Calculated properties

Calculations on O 1s core electrons in orthorhombic Mo$_{2}$ZrO$_{8}$ (reference: IrO2, in space group 136) with r2SCAN yield a binding energy below the valence band edge of 528.01 eV, a core-level shift of -1.99 eV, a core-level shift excluding final-state screening of -3.48 eV and a relaxation contribution to the binding energy shift of 1.49 eV.
Calculations on Te 3d core electrons in alpha-TeO$_{2}$ (reference: NiTe2, in space group 164) with r2SCAN yield a binding energy below the valence band edge of 574.86 eV, a core-level shift of 2.24 eV, a core-level shift excluding final-state screening of 0.32 eV and a relaxation contribution to the binding energy shift of 1.91 eV.
With r2SCAN, we obtain for Ba 3d core electrons in palmierite-type Nb$_{2}$Ba$_{3}$O$_{8}$ (reference: barium, in space group 229) a binding energy below the valence band edge of 777.83 eV, a core-level shift of -2.67 eV, a core-level shift excluding final-state screening of -4.72 eV and a relaxation contribution to the binding energy shift of 2.05 eV.
Calculations on S 2p3/2 core electrons in orthorhombic GeS [Pnma] with HSE06 yield a binding energy below the valence band edge of 161.05 eV.
Calculations on V 2p3/2 core electrons in V$_{4}$Ba$_{3}$O$_{13}$ [C2/c] with HSE06 yield a binding energy below the valence band edge of 513.96 eV.
With HSE06, we obtain for C 1s core electrons in C$_{8}$H$_{8}$CuN$_{6}$O$_{4}$ [P2$_{1}$/c] a binding energy below the valence band edge of 284.92 eV.
Calculations on the Sc 2p core level of Sc6WO12 [R-3] (reference: scandium, in space group 194) with r2SCAN yield a binding energy below the valence band edge of 398.44 eV, a core-level shift of 0.14 eV, a core-level shift excluding final-state screening of -2.41 eV and a relaxation contribution to the binding energy shift of 2.55 eV.
Calculations on O 1s core electrons in orthorhombic TiLa$_{2}$O$_{5}$ (reference: IrO2, in space group 136) with r2SCAN yield a binding energy below the valence band edge of 527.60 eV, a core-level shift of -2.40 eV, a core-level shift excluding final-state screening of -3.70 eV and a relaxation contribution to the binding energy shift of 1.30 eV.